crystal; space group; case; functional; electronic density of states near the Fermi level (within about 0.4 eV) [states/eV per atom]
MgAu3Cu; C2/c; neutral Au-on-Mg antisite, 30-atom cell; r2SCAN+SOC; 0.285
CrMoCN; P-3m1; -; HSE06; 0.306
MgScPt4Si2; Amm2; -; MS0; 0.286